HSE06+D3(BJ) gives C7H5Br2NO2 (P-1) a computed band gap of 3.76 eV.